Within r2SCAN+U shifted to the HSE06 gap, O7P2V [#2] is found to have a refractive index at long wavelengths of 1.76, an electronic permittivity of 3.10, a refractive index at 589 nm of 1.83, a birefringence at long wavelengths of 0.112, a birefringence at 589 nm of 0.136 and a Abbe number of 11. Within r2SCAN+rVV10 shifted to the HSE06 gap, CoPaTe2 [#160] is found to have a refractive index at long wavelengths of 3.65, an electronic permittivity of 13.4, a refractive index at 589 nm of 3.85, a birefringence at long wavelengths of 0.679, a birefringence at 589 nm of 0.871 and an onset of direct absorption at 1 per μm of 1.18 eV. Within r2SCAN+rVV10 shifted to the HSE06 gap, DyIO [#129] is found to have a refractive index at long wavelengths of 2.13, an electronic permittivity of 4.55, a refractive index at 589 nm of 2.19, a birefringence at long wavelengths of 0.123, a birefringence at 589 nm of 0.138 and a Abbe number of 27. In3CrO6 [R-3] was studied in r2SCAN+U shifted to the HSE06 gap, where its refractive index at long wavelengths equals 2.02, its electronic permittivity equals 4.08, its refractive index at 589 nm equals 2.07, its birefringence at long wavelengths equals 0.021, its birefringence at 589 nm equals 0.023 and its Abbe number equals 28. BaIO6Tb [#149] was studied in r2SCAN shifted to the HSE06 gap, where its refractive index at long wavelengths equals 1.77, its electronic permittivity equals 3.15, its refractive index at 589 nm equals 1.80, its birefringence at long wavelengths equals 0.058, its birefringence at 589 nm equals 0.062 and its Abbe number equals 43. BrCl4N5Sr10 [#166] was studied in r2SCAN shifted to the HSE06 gap, where its refractive index at long wavelengths equals 2.06, its electronic permittivity equals 4.24, its refractive index at 589 nm equals 2.17, its birefringence at long wavelengths equals 0.010, its birefringence at 589 nm equals 0.008 and its Abbe number equals 12. niobium(V) oxybromide [#113] was studied in r2SCAN+rVV10 shifted to the HSE06 gap, where its refractive index at long wavelengths equals 2.27, its electronic permittivity equals 5.16, its refractive index at 589 nm equals 2.45, its birefringence at long wavelengths equals 0.199, its birefringence at 589 nm equals 0.287 and its Abbe number equals 8.0. Within r2SCAN+rVV10 shifted to the HSE06 gap, Te2TlY [#166] is found to have a refractive index at long wavelengths of 2.95, an electronic permittivity of 8.68, a refractive index at 589 nm of 3.37, a birefringence at long wavelengths of 0.082, a birefringence at 589 nm of 0.090 and an onset of direct absorption at 1 per μm of 2.51 eV.